Simulation summary

- Ga1 Sn1 Zn1 (I4mm): r2SCAN meta-GGA computed band gap 0.0 eV
- Ru1 Sc1 Zn4 (F-43m): r2SCAN meta-GGA states at the Fermi level per eV per atom of its element (Sc 3d) 0.43, states at the Fermi level per eV per atom of its element (Ru 4d) 1.40, states at the Fermi level per eV per atom of its element (Zn 3d) 0.017
- Mo1 O3 (Cmcm): r2SCAN meta-GGA mean Bader basin volume (Mo) 9.1 Å³, mean Bader basin volume (O) 15.3 Å³
- Ti3AlN(100) on TbHg(100): r2SCAN+rVV10 work of separation 2.55 J/m², shortest distance across 2.38 Å, contact potential 0.398 eV
- Al1 F6 Mn1 Na1 (P-31c): r2SCAN+U shifted to the HSE06 gap onset of direct absorption at 1 per μm 7.80 eV, computed onset above band gap 1.32 eV, onset of direct absorption at 10 per μm 9.52 eV, direct absorption at 589 nm 0.00 per μm, efficiency of an ideal solar cell 0.5 μm thick by direct absorption 0.0 %
- As4 Co6 Mn1 (P-6m2): r2SCAN meta-GGA states at the Fermi level per eV per atom of its element (Mn 3d) 0.17, states at the Fermi level per eV per atom of its element (Co 3d) 0.55, states at the Fermi level per eV per atom of its element (As 4s) 0.031, states at the Fermi level per eV per atom of its element (As 4p) 0.20
- Se2 Si1 Te2 (P1): r2SCAN+rVV10 density 4.87 g/cm³, energy above competing phases 236 meV/atom, cohesive energy 3.11 eV/atom
- Zr6CoGa2 (P-62m): r2SCAN meta-GGA rms displacement along one axis at 298 K (Zr) 0.080 Å, rms displacement along one axis at 298 K (Co) 0.086 Å, rms displacement along one axis at 298 K (Ga) 0.093 Å